Computed values

* Ba1 Ga2 Ge2 O8 (P2_1/c, monoclinic): revPBE+D3 unit-cell volume 826.8 Å³, number of formula units Z 4
* F6 K2 Rb1 U1 (R3, rhombohedral): r²SCAN+U unit-cell volume (hexagonal axes) 644.4 Å³, number of atoms in the cell 30, volume per atom 21.48 Å³
* Ba2 Cu3 Na1 S5 (C2/m, monoclinic): SCAN unit-cell volume (44 atoms) 931.0 Å³
* Ba1 O6 Pt1 W1 (P312, trigonal): DFT-HSE06 unit-cell volume (Z = 1) 137.4 Å³